Calculated properties

r2SCAN run on CdCr₂SnO₆ (R3) finished: atomic volume = 11 A^3/atom
r2SCAN run on Rb₂YOs₃O₁₂ (R3̄m) finished: atomic volume = 16 A^3/atom
r2SCAN run on Nb3Se5 (P1) finished: atomic volume = 21 A^3/atom
r²SCAN+U run on CdCrO(AsO₄) (C2/c) finished: atomic volume = 12 A^3/atom
mBEEF run on In4Al2P3Sb3 (P3m1) finished: atomic volume = 28 A^3/atom
r2SCAN run on Au₂Al₃Ge (R3m) finished: atomic volume = 18 A^3/atom
PBEsol run on K₂PdF₃Br (Amm2) finished: atomic volume = 20 A^3/atom